{"formula": "tetragonal Ga2Mn2Mg", "sg": "P4/mbm", "xc": "DFT (r2SCAN)", "magnetic moment on the magnesium atom [μB]": -0.12, "magnetic moment on the manganese atom [μB]": 3.51, "magnetic moment on the gallium atom [μB]": -0.11}
{"formula": "monoclinic C8H4Br6", "sg": "C2/c", "xc": "r²SCAN+rVV10", "ΔE_hull [meV/atom]": 214, "cohesive energy of the solid [eV atom⁻¹]": 4.34, "ρ_calc [g/cm3]": 3.14}
{"formula": "InZrF5", "sg": "Imm2", "xc": "DFT (r2SCAN)", "cell volume per atom [Å³/atom]": 21.4}
{"formula": "trigonal AcLaLi2Si2", "sg": "P-3m1", "xc": "DFT (r2SCAN)", "Fermi-level density of states g(EF) in the presence of SOC [per eV per atom]": 0.10}
{"formula": "RbCu2P2S6", "sg": "P-1", "xc": "r²SCAN+rVV10 shifted to the HSE06 gap", "refractive index n at 49° from [010] (λ = 589 nm)": 1.95, "refractive index at 589 nm in a direction 3° from the a axis": 1.97, "n(589 nm) at 44° from c": 2.17}
{"formula": "tetragonal Al8Pd2NiCoFe4", "sg": "I4/mmm", "xc": "r²SCAN+rVV10", "modulus of rigidity (G) [GPa]": 94, "E [GPa]": 234}
{"formula": "orthorhombic Mo5NbTa6", "sg": "Cmmm", "xc": "DFT (r2SCAN)", "average Bader charge of Ta [e]": 0.46, "average Bader charge of Nb [e]": 0.21, "average Bader charge of Mo [e]": -0.59}
{"formula": "UAs", "sg": "Pm-3m", "xc": "HSE03", "computed E_gap [eV]": 0.00, "observed": "UAs (Fm-3m): band gap = 0 eV (a metal, no gap)"}
{"formula": "tetragonal PdCaBN(100) slab", "sg": "P4/nmm", "case": "13.1 Å thin film", "xc": "DFT (r2SCAN)", "surface electron affinity [eV]": 3.18}
{"formula": "Tl2MnF6", "sg": "Fm-3m", "xc": "r²SCAN+U", "computed E_gap [eV]": 2.84}
{"formula": "tetragonal AgLaBa2", "sg": "P4mm", "xc": "DFT (r2SCAN)", "E_f [eV atom⁻¹]": -0.08}
{"formula": "MgGeN2", "sg": "Cm", "case": "N vacancy, site 2a at 0.44 0 0.8", "xc": "r²SCAN with HSE06 band edges", "remark": "further charges may be stable", "no. of unpaired electrons for defect charge +1": 0.00, "no. of unpaired electrons for defect charge 0": 1}
{"formula": "orthorhombic AgCu2Pd6", "sg": "Fmmm", "xc": "DFT (r2SCAN)", "number of electrons in occupied 4d states per Pd atom": 9.4, "occupied Pd 4d band center relative to the Fermi level [eV]": -2.34, "number of electrons in occupied 3d states per Cu atom": 9.8, "occupied Cu 3d band center relative to the Fermi level [eV]": -1.96, "number of electrons in occupied 4d states per Ag atom": 9.8, "occupied Ag 4d band center relative to the Fermi level [eV]": -4.41}
{"formula": "monoclinic TiAsO4", "sg": "Cm", "xc": "r²SCAN+U", "electron density-of-states effective mass [m0]": 9.1, "effective density of states in the conduction band at 300 K [cm^-3]": 6.9e+20, "gap to the next-higher conduction band [eV]": 0.02, "hole effective mass mp* [m0]": 2.9, "DOS effective mass m*_DOS (holes) [m0]": 4.9, "valence band effective density of states Nv at 300 K [cm^-3]": 2.8e+20}
{"formula": "tetragonal SnCd3Se4", "sg": "I-42m", "xc": "DFT-PBEsol", "computed Eg^dir [eV]": 1.475}
{"formula": "triclinic C19H10BrCl3O", "sg": "P-1", "xc": "r²SCAN+rVV10", "cell volume per atom [Å³/atom]": 12.1}
{"formula": "DyErO2Te", "sg": "P21/m", "xc": "DFT (r2SCAN)", "shortest Er–O distance [angstrom]": 2.19, "shortest Dy–O distance [angstrom]": 2.24, "shortest Er–Te distance [angstrom]": 3.14}
{"formula": "LiPH2Se2", "sg": "C2/m", "xc": "r²SCAN+D4", "bulk modulus K [GPa]": 13}
{"formula": "triclinic NpPbAg2Br8", "sg": "P-1", "xc": "r²SCAN+U", "number of electrons in occupied 5f states per Np atom": 3.8, "VBM-referenced center of mass of the occupied Np 5f partial DOS [eV]": -1.96, "number of electrons in occupied 4p states per Br atom": 5.3, "VBM-referenced center of mass of the occupied Br 4p partial DOS [eV]": -2.35}
{"formula": "orthorhombic UInFeS3", "sg": "Cmcm", "xc": "DFT (r2SCAN)", "density of electronic states at εF [per eV per atom]": 0.43}
{"formula": "rhombohedral Mo3Nb4Ti(10-17) slab", "sg": "R-3m", "xc": "DFT-PBEsol", "WF [eV]": 3.92}
{"formula": "BiSbTe3", "sg": "Pmn21", "xc": "r²SCAN+D4", "hole effective mass mh* harmonically averaged over directions [m0]": 0.478, "observed": "BiSbTe3 (R-3m): hole mass = 0.14 m_e (single crystal, cyclotron mass, p-type metallic sample, Shubnikov-de Haas oscillations)"}
{"formula": "bowieite (Rh2S3)", "xc": "DFT (r2SCAN)", "E_f [eV atom⁻¹]": -0.63, "observed": "formation enthalpy = -243 kJ/mol, or -0.504 eV/atom (orthorhombic, 298 K)"}
{"formula": "monoclinic V3HfO8", "sg": "Cm", "case": "neutral missing vanadium atom (Va_V) (site 2 of 3), 36 atoms/cell", "xc": "DFT (r2SCAN)", "mean outward NN displacement Δr around the defect [angstrom]": 0.187, "largest displacement of a host atom [angstrom]": 0.451}